Within PET-OMat-S (machine-learned potential), cubic perovskite RbPbCl3 in Pm-3m is found to have a cell volume V (5 atoms) of 186.2 Å³ and a volume per atom of 37.24 Å³.